compound	symmetry	case	functional	remark	result
monoclinic KAsF4	C2	ε_biax = +1.5% in the (001) plane	r2SCAN+D3(BJ)-ATM	-	lowest zone-center optical phonon frequency (negative if imaginary) 96.90 cm⁻¹; ⟨ε∞⟩ 2.151; n_avg (long-wavelength limit, mean over directions) 1.466
P6/mmm SrPd5(10-10) on P-3m1 CaMg2As2(10-11)	-	-	r2SCAN+rVV10	this method failed a lab check: work of separation	ideal work of separation 2.10 J m⁻²